First-principles data

formula, space group, method, result
A15 Nb3Si, Pm-3n, r2SCAN, unit cell volume (Z = 2) 132.5 Å³
monoclinic InGaS3, "Cc, no. 9", r2SCAN, unit cell volume (Z = 4) 475.4 Å³
orthorhombic K2CuP, "Cmcm, no. 63", r²SCAN+rVV10, unit cell volume (16 atoms) 406.9 Å³; volume per atom 25.43 Å³
cubic Sc2Ni2O7, "Fd-3m, no. 227", r2SCAN, cell volume (88 atoms) 850.0 Å³; volume per atom 9.659 Å³
GdPdAl, P-62m, r2SCAN, cell volume V (9 atoms) 181.5 Å³; volume per atom 20.17 Å³
BaZnAm2S5, I4/mcm, r2SCAN, unit cell volume 828.0 Å³; number of atoms in the cell 36
CoNi4Cu2, C2/m, PBEsol, cell volume 148.7 Å³; number of formula units Z 2; volume per atom 10.62 Å³
tetragonal ZnGa14Al, "P4/mmm, no. 123", r2SCAN, volume of the unit cell 278.9 Å³; number of atoms in the cell 16